Ca₃In₂As₄ (calcium indium arsenide) in Pnnm, no. 58; r2SCAN with spin–orbit coupling (remark: The undoped crystal's own electrons and holes change the coefficient by 10 μV/K or more up to 10¹⁸ per cm³ at 900 K, and the second set's often at heavier doping and lower temperature too. Those values hang on the gap, and on giving electrons and holes the same relaxation time. r2SCAN usually makes a gap too narrow. HSE06 gives these bands a gap of 0.82 eV); thermoelectric power of the undoped crystal at room temperature -416 uV/K; thermoelectric power of the undoped crystal at 600 K -228 uV/K; thermoelectric power of the undoped crystal at 900 K -155 uV/K
AuInO₂ (gold indium oxide) in R3̄m, no. 166; r2SCAN with spin–orbit coupling (remark: The undoped crystal's own electrons and holes change the coefficient by 10 μV/K or more up to 10¹⁸ per cm³ at 300 K, up to 10²⁰ at 600 K and up to 10²⁰ at 900 K, and the second set's often at heavier doping and lower temperature too. Those values hang on the gap, and on giving electrons and holes the same relaxation time. r2SCAN usually makes a gap too narrow. HSE06 gives these bands a gap of 0.95 eV); intrinsic S_aa(300 K) 126 uV/K; intrinsic S_aa(600 K) 87 uV/K; intrinsic S_aa(900 K) 68 uV/K; undoped c-axis Seebeck coefficient at room temperature -285 uV/K; undoped c-axis Seebeck coefficient at 600 K -196 uV/K; undoped c-axis Seebeck coefficient at 900 K -171 uV/K
IrSbS in Pca2₁, no. 29; r2SCAN with spin–orbit coupling (remark: The undoped crystal's own electrons and holes change the coefficient by 10 μV/K or more up to 10¹⁸ per cm³ at 900 K, and the second set's often at heavier doping and lower temperature too. Those values hang on the gap, and on giving electrons and holes the same relaxation time. r2SCAN usually makes a gap too narrow. HSE06 gives these bands a gap of 1.79 eV); intrinsic S_aa(900 K) -343 uV/K; undoped b-axis Seebeck coefficient at 900 K -265 uV/K; undoped c-axis Seebeck coefficient at 900 K -220 uV/K
BiInS₂ (bismuth indium sulfide) in C2/c, no. 15; r2SCAN with spin–orbit coupling (remark: The undoped crystal's own electrons and holes change the coefficient by 10 μV/K or more up to 10²¹ per cm³ at 300 K, up to 10²¹ at 600 K and up to 10²¹ at 900 K, and the second set's often at heavier doping and lower temperature too. Those values, of which some even have their sign reversed, hang on the overlap, and on giving electrons and holes the same relaxation time. r2SCAN can close a real gap. HSE06 gives these bands no gap); 900 K undoped thermopower along the axis of third-highest σ -28 uV/K
Ag3PSe4 in Pmn21; HSE06 with spin–orbit coupling; thermoelectric power of the undoped crystal at 900 K -562 uV/K
AgScCr₂O₈ (silver scandium chromium oxide) in I4̄m2, no. 119; HSE06 with spin–orbit coupling; intrinsic S_aa(900 K) -615 uV/K; undoped c-axis Seebeck coefficient at 900 K -585 uV/K
BaAg₂SiSe₄ in I222, no. 23; HSE06 with spin–orbit coupling; thermoelectric power of the undoped crystal at 600 K -239 uV/K; thermoelectric power of the undoped crystal at 900 K -147 uV/K
PdSnSe₄ (palladium tin selenide) in C2/m, no. 12; HSE06 with spin–orbit coupling; thermoelectric power of the undoped crystal at room temperature 82 uV/K; thermoelectric power of the undoped crystal at 600 K 31 uV/K; thermoelectric power of the undoped crystal at 900 K 25 uV/K
skutterudite RhSb₃; r2SCAN with spin–orbit coupling (remark: The undoped crystal's own electrons and holes change the coefficient by 10 μV/K or more up to 10¹⁸ per cm³ at 300 K, up to 10¹⁹ at 600 K and up to 10¹⁹ at 900 K, and the second set's often at heavier doping and lower temperature too. Those values hang on the gap, and on giving electrons and holes the same relaxation time. HSE06 gives these bands a gap of 0.09 eV); thermoelectric power of the undoped crystal at room temperature 24 uV/K; thermoelectric power of the undoped crystal at 600 K 34 uV/K; thermoelectric power of the undoped crystal at 900 K 35 uV/K
rhombohedral WS₂; r2SCAN with spin–orbit coupling (remark: The undoped crystal's own electrons and holes change the coefficient by 10 μV/K or more up to 10¹⁸ per cm³ at 900 K, and the second set's often at heavier doping and lower temperature too. Those values hang on the gap, and on giving electrons and holes the same relaxation time. r2SCAN usually makes a gap too narrow. HSE06 gives these bands a gap of 1.45 eV); thermoelectric power of the undoped crystal at 600 K -106 uV/K; thermoelectric power of the undoped crystal at 900 K -85 uV/K
YAgSeS in P21; r2SCAN with spin–orbit coupling; thermoelectric power of the undoped crystal at 900 K -115 uV/K
Sr₃SbN in P6₃/mmc, no. 194; r2SCAN with spin–orbit coupling; intrinsic S_aa(600 K) -73 uV/K; intrinsic S_aa(900 K) -98 uV/K; undoped c-axis Seebeck coefficient at 600 K 333 uV/K; undoped c-axis Seebeck coefficient at 900 K 167 uV/K
InSbS in C2/m, no. 12; HSE06 with spin–orbit coupling; Seebeck coefficient along the most conductive principal axis at 900 K without doping -136 uV/K; Seebeck coefficient S of the undoped material at 900 K along the axis of second-highest conductivity -437 uV/K; 900 K undoped thermopower along the axis of third-highest σ -658 uV/K
RhBi2 in P-1; HSE06 with spin–orbit coupling; Seebeck coefficient along the most conductive principal axis at room temperature without doping -6 uV/K; Seebeck coefficient along the most conductive principal axis at 600 K without doping -15 uV/K; Seebeck coefficient along the most conductive principal axis at 900 K without doping -21 uV/K; Seebeck coefficient S of the undoped material at room temperature along the axis of second-highest conductivity 16 uV/K; Seebeck coefficient S of the undoped material at 600 K along the axis of second-highest conductivity 29 uV/K; Seebeck coefficient S of the undoped material at 900 K along the axis of second-highest conductivity 38 uV/K
Cu₂MgSnTe₄ (copper magnesium tin telluride) in I4̄, no. 82; HSE06 with spin–orbit coupling; thermoelectric power of the undoped crystal at room temperature -250 uV/K; thermoelectric power of the undoped crystal at 600 K -142 uV/K; thermoelectric power of the undoped crystal at 900 K -84 uV/K
Cu₃AsSe₂S₂ in C2, no. 5; r2SCAN with spin–orbit coupling (remark: The undoped crystal's own electrons and holes change the coefficient by 10 μV/K or more up to 10²¹ per cm³ at 300 K, up to 10²¹ at 600 K and up to 10²¹ at 900 K, and the second set's often at heavier doping and lower temperature too. Those values hang on the overlap, and on giving electrons and holes the same relaxation time. r2SCAN can close a real gap. HSE06 gives these bands a gap of 0.21 eV); 300 K undoped thermopower along the axis of third-highest σ 36 uV/K; 600 K undoped thermopower along the axis of third-highest σ 71 uV/K; 900 K undoped thermopower along the axis of third-highest σ 98 uV/K